DFT results

Formula, Space group, System, Theory, Result
SrAg2GaF8, "P2/m, monoclinic", -, r²SCAN, mean atomic spin moment of silver including its induced spin density 0.50 μB
C6H8In2O4, "P-1, triclinic", -, r2SCAN+D3(BJ), directional harmonic mean hole mass ⟨1/m_h*⟩⁻¹ 1.542 m_e; G_Hill 8.11 GPa; VRH Young's modulus 21.97 GPa; ν_H 0.355
MgCd2F6, "P-31m, trigonal", -, PBEsol, static relative permittivity 7.2
Pt8SiB2, "C2/m, monoclinic", -, r²SCAN, heat of formation -0.31 eV/atom
La4Co2Ag, "Cmcm, orthorhombic", -, r²SCAN, interband ε_2 at 3 eV 13; interband ε_2 at 5 eV 5.4
Sc2PbHfO6, "R3, rhombohedral", -, r²SCAN, heat of formation -3.24 eV/atom
Cu2CrTi3(PO4)6, "R3, rhombohedral", -, HSE06, theoretical band-gap energy 0.00 eV
Li2CdGeS4, Pmn21, -, r2SCAN+rVV10, net magnetic moment μ 0.00 μB per atom
Ba2ScO3F, P4/nmm, -, HSE06, theoretical band-gap energy 4.99 eV
GaSe3, "P-1, triclinic", "temperature: 900, bands: hse06, carriers: holes, doping: 19", phonons at Γ and the response to a field (r2SCAN+rVV10), DC dielectric constant specified in the AMSET settings 8.5; effective PO phonon energy ħω_PO 20 meV
Cu2NiSn, Pmn21, (010) surface, RPBE, H adsorption energy (RPBE) -0.25 eV
Hg2TeO4, C2/c, (021) surface, r2SCAN+rVV10, specific surface energy 0.45 J/m2